r²SCAN gives ZrRh4Zn2In (P4/mmm) a unit cell volume of 120.7 Å³ and a number of formula units Z of 1.

GGA-PBE predicts that Hf4CN3 (Cmmm) has a unit cell volume (16 atoms) of 190.2 Å³.

GGA-PBE predicts that Ti2SiN4 (I-42d) has a unit cell volume (Z = 4) of 308.9 Å³ and a volume per atom of 11.03 Å³.

EAM (force field) gives TiAg (P4/mmm) a unit cell volume of 35.43 Å³, a number of formula units Z of 1 and a volume per atom of 17.71 Å³.

LDA gives In3BP4 (Amm2) a unit cell volume (16 atoms) of 336.8 Å³.

PET-MAD-S 1.6 (machine-learned potential) predicts that HfTaC2 (R-3m) has a unit cell volume (hexagonal axes) of 140.6 Å³ and a number of atoms in the cell of 12.

HISS gives TiW2Pt (Ama2) a unit cell volume (16 atoms) of 247.1 Å³.

PET-OMAD-S (machine-learned potential) predicts that Mg2Au2Ag3 (C2/m) has a unit cell volume (14 atoms) of 237.4 Å³.

GGA-PBEsol predicts that V5Pd (P4/mmm) has a unit cell volume (Z = 1) of 79.34 Å³.

GGA-PBE predicts that GaAlAs2 (C2) has a unit cell volume of 567.6 Å³ and a number of formula units Z of 6.

r²SCAN gives Ba2AuCl2F3 (Cmme) a unit cell volume (Z = 4) of 746.9 Å³.

EAM (force field) gives Ta3WMo2 (Amm2) a unit cell volume of 200.6 Å³ and a number of formula units Z of 2.

r²SCAN gives Sc2TeSe (R-3m) a unit cell volume (hexagonal axes) of 274.2 Å³, a number of formula units Z of 3 and a volume per atom of 22.85 Å³.

GGA-PBEsol gives HfSiO4 (I41md) a unit cell volume of 244.4 Å³, a number of atoms in the cell of 24 and a volume per atom of 10.18 Å³.

PET-OMat-S (machine-learned potential) gives Co3Ni2Al5 (P4/mmm) a unit cell volume (Z = 1) of 117.8 Å³.

r²SCAN predicts that CsPbBiBr6 (P312) has a unit cell volume of 404.5 Å³ and a number of formula units Z of 1.

GGA-PBEsol predicts that Cu3Al2InO6 (C2/m) has a unit cell volume of 265.3 Å³ and a number of atoms in the cell of 24.

GGA-PBEsol predicts that GaIn2 (Fm-3m) has a unit cell volume (12 atoms) of 299.8 Å³ and a volume per atom of 24.99 Å³.

GGA-PBEsol predicts that Ag2Al5 (C2/m) has a unit cell volume of 230.1 Å³, a number of atoms in the cell of 14 and a volume per atom of 16.43 Å³.

r2SCAN+D3(BJ) gives HfPt2SeS4Te (Cm) a unit cell volume (Z = 2) of 393.6 Å³ and a volume per atom of 21.86 Å³.

GGA-PBEsol predicts that Hf2MnRh (P4/mmm) has a unit cell volume (4 atoms) of 63.60 Å³ and a volume per atom of 15.90 Å³.

HSE06+D3 predicts that PtGa2SiS6 (P2_1/c) has a unit cell volume (40 atoms) of 787.2 Å³ and a volume per atom of 19.68 Å³.

GGA-PBEsol predicts that Ti8Co3Ag (P4/mmm) has a unit cell volume (12 atoms) of 173.4 Å³.

MACE-MPA-0 (machine-learned potential) gives Sr2PtZnN (P4/mmm) a unit cell volume (5 atoms) of 115.9 Å³ and a volume per atom of 23.17 Å³.

LDA predicts that LiSiNO (R3m) has a unit cell volume (hexagonal axes) of 112.6 Å³ and a number of formula units Z of 3.

GGA-PBEsol predicts that AgBiO2 (C2/m) has a unit cell volume (16 atoms) of 287.7 Å³.

HSE06 gives rocksalt HoS a unit cell volume of 162.8 Å³ and a number of formula units Z of 4.

SevenNet-l3i5 (machine-learned potential) gives Cu2InGaSe4 (I-42m) a unit cell volume of 383.1 Å³, a number of formula units Z of 2 and a volume per atom of 23.95 Å³.

GGA-PBE predicts that Y3Ag3PbSi2 (P-6) has a unit cell volume of 195.3 Å³ and a number of atoms in the cell of 9.

GGA-PBEsol gives InGaAsP (Pmm2) a unit cell volume of 95.83 Å³ and a number of formula units Z of 1.

HSE06 gives BeGe4O9 (C2/m) a unit cell volume (56 atoms) of 514.1 Å³ and a volume per atom of 9.180 Å³.

PBEsol+D3 gives Zn3In2O6 (R3m) a unit cell volume (hexagonal axes, Z = 3) of 418.3 Å³.